| Formula | Space group | Functional | Result |
|---|---|---|---|
| BaAgF6 | R-3m | r²SCAN | magnetic moment per atom 0.1 μ_B/atom |
| Ba2N2Se | C2/c, monoclinic | r²SCAN+rVV10 shifted to the HSE06 gap | RI (long-wavelength limit) 2.55; ion-clamped dielectric constant 6.50; 589 nm refractive index 2.93; optical anisotropy Δn in the long-wavelength limit 0.675; optical anisotropy Δn (589 nm) 1.122; absorption threshold for vertical transitions at α = 1 μm⁻¹ 1.48 eV |